When wurtzite MgSe is calculated with DFT-PBE, the hole effective mass (harmonic mean over directions) is 0.504 m₀.